an index that was given by hand predicts that CaMg₂N₂ (calcium magnesium nitride) (#164) (gap: HSE06, wavelength: 365, pitch: 164, height: 292) (remark: with an index that was given by hand) has a flat-lens zone efficiency at λ = 365 nm of 53.7 %, a 365 nm refractive index (RI) of the film of 2.55 and an extinction coefficient k of the film at 365 nm of 0.10.